First-principles data

formula	symmetry	system	theory	remark	result
monoclinic Sr6Ag2S	#14	-	hybrid DFT (HSE06)	-	calculated band gap 0.00 eV
Mg3HgTe2Se2	Cmm2	-	LDA (VWN)	doubtful: it includes the strain energy of another functional's geometry	energy of mixing from Mg3HgTe4 and Mg3HgSe4 in the P-43m structure 14.03 meV/atom
tetragonal ScPd5Sn	#123	-	DFT (r2SCAN)	-	field gradient Vzz (Sc) -0.53 ×10²¹ V/m²; field gradient's asymmetry (Sc) 0.00; quadrupole coupling size (Sc) 2.84 MHz; highest NQR line (Sc) 0.609 MHz; field gradient Vzz (Sn) -5.25 ×10²¹ V/m²; field gradient's asymmetry (Sn) 0.00
Li2Sn3(P2O7)2	P-1	119Sn Mössbauer spectrum	DFT (r2SCAN)	-	mean isomer shift against CaSnO3 or SnO2 3.97 mm/s
Ag2In2Se3S	C2	Sr on Ag's site	r2SCAN+rVV10 with HSE06 band edges	-	transition level above valence band (+1/0) 1.15 eV; transition level below conduction band (+1/0) 0.01 eV
Y2MnO2Se2	P-4m2	-	r2SCAN and HSE06	-	static dielectric constant 16.8
kingstonite (Rh3S4)	-	-	DFT (r2SCAN)	-	electrons per atom (filled shells, Rh 4d) 7.9; band centre from the Fermi level (filled shells, Rh 4d) -2.86 eV; electrons per atom (filled shells, S 3p) 4.3; band centre from the Fermi level (filled shells, S 3p) -4.65 eV
monoclinic Ta2O3(TeO3)2	#14	-	hybrid DFT (HSE06)	-	calculated band gap 4.76 eV
CoNi3	Pmmm	(001) surface, ending in half a plane of Ni over Ni and Co	DFT (r2SCAN)	-	tensile surface stress averaged over directions 2.1 N/m
tetragonal YRuPO	#129	-	DFT (r2SCAN)	-	nearest neighbours (Y–O) 2.25 Å; nearest neighbours (Ru–P) 2.31 Å
L12 Mn3Pt	Pm-3m	-1.2% uniaxial strain along [110]	DFT (PBEsol)	doubtful: the cells may differ in a second way, such as a distortion that only some of them made, so their differences needn't come from the stated change; without LO-TO splitting	highest zone-center phonon frequency 289 cm-1
tetragonal Ta2Mo5	#139	-	LAK	doubtful: it includes the strain energy of another functional's geometry	formation energy -0.07 eV/atom